Calculations on amorphous Si72Ca17Y11 oxynitride with 33% N with r2SCAN+rVV10 (remark: a learned potential made the glass; this method failed its lab check; its conductivities tend to be low) yield a thermal conductivity at 600 K from Allen-Feldman theory of 1.01 W/(m·K). With r2SCAN+rVV10, we obtain for glassy Si₉C₈₄O₇ (at.%, 2.307 g/cc) (remark: a learned potential made the glass; this method failed its lab check; its conductivities tend to be low) a thermal conductivity at 600 K from Allen-Feldman theory of 2.10 W/(m·K). With r2SCAN+rVV10, we obtain for glassy (HfO₂)₀.₄₇₁(Ta₂O₅)₀.₁₉(Al₂O₃)₀.₁₁₈(ZrO₂)₀.₂₂₂ (remark: a learned potential made the glass; this method failed its lab check; its conductivities tend to be low) a thermal conductivity at 100 K from Allen-Feldman theory of 0.382 W/(m·K), a thermal conductivity at 150 K from Allen-Feldman theory of 0.539 W/(m·K), a thermal conductivity at 200 K from Allen-Feldman theory of 0.662 W/(m·K), a thermal conductivity at 250 K from Allen-Feldman theory of 0.755 W/(m·K), a thermal conductivity at 400 K from Allen-Feldman theory of 0.910 W/(m·K) and a thermal conductivity at 500 K from Allen-Feldman theory of 0.961 W/(m·K). Calculations on amorphous As30Ge11Si11Te48 with r2SCAN+rVV10 (remark: a learned potential made the glass; this method failed its lab check; its conductivities tend to be low) yield a thermal conductivity at 600 K from Allen-Feldman theory of 0.129 W/(m·K).